First-principles data

[r2SCAN] BaPd3As (P4/nmm): color coordinate L* = 75, redness (a*) = -1, b* value = 11, chroma (C*ab) = 11
[r²SCAN+U] Mg3NiO4 (Cmmm), at 600 K: third-order force as a percentage of the second-order force for classical thermal displacements = 19, percentage contribution of four-phonon processes to the scattering of heat-carrying phonons = 14, percentage contribution of tunneling to thermal conductivity = 6
[PET-OMat-S (machine-learned potential)] Mo3Ir (Pm-3n), +2% uniaxial strain along [111] (remark: without LO-TO splitting): highest-frequency Γ mode without LO–TO splitting = 261 cm-1
[r²SCAN with HSE06 band edges] BiIrSe (P2_13), vacant iridium site (remark: further charges may be stable): (-/0) thermodynamic transition level above the valence band edge = 0.30 eV, (-/0) thermodynamic transition level below the conduction band edge = 0.88 eV, (2-/-) thermodynamic transition level above the valence band edge = 0.45 eV, (2-/-) thermodynamic transition level below the conduction band edge = 0.73 eV, (3-/2-) thermodynamic transition level above the valence band edge = 0.83 eV, (3-/2-) thermodynamic transition level below the conduction band edge = 0.34 eV